LaCuV2O7Cl (#123) / SevenNet-l3i5 (machine-learned potential) / lowest zone-centre optic mode frequency (negative when imaginary) -161.0 cm^-1
HgZnSe2 (Pmc21) / SCAN / harmonic average of the effective mass of holes over crystal directions 0.105 m₀
YScZnAl (#216) / r2SCAN / average volume per atom 21.0 Å³ per atom
anglesite (PbSO4) (Pnma) / HSE06+D3 (remark: D3 may have made this false) / average volume per atom 13.6 Å³ per atom
La3AsS2 (#71) / HSEsol (remark: without LO-TO splitting) / highest-frequency Γ mode without LO–TO splitting 252 cm^-1
ZrMoAl6 (#123), neutral O at an interstitial site (O(i)), cell size N_atoms = 32 / PBEsol+U / average DOS within approximately ±0.4 eV of the Fermi level 0.268 states/eV per atom
Ba3Rh4In2 (#12) / r2SCAN / rigidity modulus 20.2 GPa / elastic modulus 54.4 GPa / negative ratio of transverse to axial strain 0.35 / density 7.45 g/cm3 / B 58.4 GPa / elastic anisotropy (universal index) 0.78
Ta2NbIr (#225) / PBEsol+DMFT / max. long-lived d moment (PM state) 0.000 Bohr magnetons / largest instantaneous d-shell moment m_inst 1.669 Bohr magnetons / quasiparticle mass enhancement 1.018
SrMg2Ga2N4 (#8) / r2SCAN / ΔE_hull 0.0 meV per atom / cohesive energy E_c 4.17 eV/atom / density 4.77 g/cm3; vs experimental value: SrMg2Ga2N4 (tetragonal, I4/m): density 4.77 g/cm³ (173 K, calculated from X-ray cell)
Rb2MnCl4 (I4/mmm) / r2SCAN+U+rVV10 / rigidity modulus 11 GPa / elastic modulus 28 GPa
TiMnIrRu (#131) / r2SCAN+rVV10 / average DOS within approximately ±0.2 eV of the Fermi level 0.461 states/eV per atom / spin polarization near the Fermi level 73.77 % / largest atomic spin magnetic moment 3.717 Bohr magnetons
YbThSi2O7 (#5) / r2SCAN / minimum silicon–oxygen bond distance d_min 1.62 Å / minimum thorium–oxygen bond distance d_min 2.31 Å / minimum ytterbium–oxygen bond distance d_min 2.33 Å
Fe5Ir (#65) / r2SCAN / energy width ΔE of the hyperbolic window 0.00 eV / average interband ε₂ between 800 and 2500 nm 34
ordered ZnS0.2Te0.8 (#119) / PET-OMAD-S (machine-learned potential) / average volume per atom 26.1 Å³ per atom
FeRuIr2 (#123) / r2SCAN / ω_p 5.05 eV / rms Fermi velocity ⟨v_F²⟩^(1/2) 4.42 ×10⁵ m/s / ρ_0λ product 9.20 ×10⁻¹⁶ Ω m² / lowest free-carrier plasma energy 3.00 eV / maximum plasma frequency 5.81 eV / electrical resistivity times electron mean free path (ρ·λ) for transport along the best axis 7.17 ×10⁻¹⁶ Ω m²
PtSe6Br2 (#2) / optB88-vdW / harmonic average of the effective mass of holes over crystal directions 0.781 m₀
NbAl8 (#139) / PBEsol+DMFT / max. long-lived d moment (PM state) 0.213 Bohr magnetons / largest instantaneous d-shell moment m_inst 1.757 Bohr magnetons / quasiparticle mass enhancement 1.069
RbLaSiSe4 (#4) / r2SCAN+rVV10 / rubidium electric field gradient (V_zz) 2.47 ×10²¹ V/m² / (V_xx − V_yy)/V_zz at the Rb site 0.50 / unsigned quadrupole coupling constant (QCC) of Rb 7.96 MHz / frequency of the uppermost Rb NQR line 4.14 MHz / lanthanum electric field gradient (V_zz) -6.87 ×10²¹ V/m² / (V_xx − V_yy)/V_zz at the La site 0.63
La4PtSe2S (#10) / r2SCAN+rVV10 / elastic modulus c46 10.2 GPa
BaZn(BO3)F (#174), CB electrons / HSE06 + SOC / peak thermoelectric power factor per relaxation time at 300 K 2.9 ×10¹⁰ W/(m K² s) / peak thermoelectric power factor per relaxation time at 600 K 8.0 ×10¹⁰ W/(m K² s) / peak thermoelectric power factor per relaxation time at 900 K 14 ×10¹⁰ W/(m K² s)
Tl2CS3 (#15) / r2SCAN+rVV10 / rigidity modulus 8.3 GPa / elastic modulus 22.0 GPa / negative ratio of transverse to axial strain 0.32 / density 6.04 g/cm3 / B 18.6 GPa / elastic anisotropy (universal index) 1.9
TiTa2Rh (P4mm) / r2SCAN (remark: metallic, and in good metals electrons carry most of the heat) / bulk/shear modulus ratio 3.17 / speed of sound (longitudinal) 4.71 km/s / transverse acoustic velocity 2.22 km/s / Debye velocity 2.50 km/s / Debye temperature 292 K / minimum lattice thermal conductivity 0.79 W/(m·K)
wolframite-type MnWO4 / r2SCAN+U / specific heat c_v at 298 K 0.370 J/(g K)
Mg5PdIn2Ga2 (#127) / r2SCAN / Fermi-level density of states 0.33 per eV per atom
V4ZnGaC2 (#187) / r2SCAN / electron occupation of the 3d subshell per vanadium atom 3.9 / mean energy of the filled vanadium 3d states measured from the Fermi level -2.57 eV / electron occupation of the 3d subshell per zinc atom 9.9 / mean energy of the filled zinc 3d states measured from the Fermi level -7.00 eV / electron occupation of the 4s subshell per gallium atom 1.2 / mean energy of the filled gallium 4s states measured from the Fermi level -6.66 eV
CuxAg1−xAlS2 (x = 0.875) (#122), random solid solution / HSE06 / bandgap calculated with spin–orbit coupling (SOC) 3.09 eV / computed bowing parameter b of the energy gap 0.51 eV
PbIBr2 (#12) / r2SCAN+D3(BJ) / average volume per atom 44.1 Å³ per atom
ScOsGe (#189) / PBEsol / bulk modulus B_0 178 GPa
CsBaNbSe4 (#11) / r2SCAN+rVV10 / electron occupation of the 5p subshell per cesium atom 6.0 / centre of gravity of the occupied Cs 5p states with respect to the top of the valence band -7.67 eV / electron occupation of the 5p subshell per barium atom 6.0 / centre of gravity of the occupied Ba 5p states with respect to the top of the valence band -12.47 eV / electron occupation of the 4d subshell per niobium atom 4.0 / electron occupation of the 4p subshell per selenium atom 4.8
Ca2SnS4 (Pbam) / r2SCAN shifted to the HSE06 gap / static refractive index n(0) 2.44 / clamped-ion dielectric permittivity ε(∞) 5.93 / real refractive index (589 nm) 2.67 / static electronic birefringence 0.064 / double refraction for 589 nm light 0.183 / threshold energy for direct absorption of 1 per micrometer 2.22 eV
SnZnSSe, freestanding sheet / HISS (remark: doubtful) / valence band maximum below the vacuum level 6.46 eV
Na10Cu5Ti4SnO20 (#12) / r2SCAN+U / density 4.54 g/cm3 / energy above the convex hull of competing phases 35 meV per atom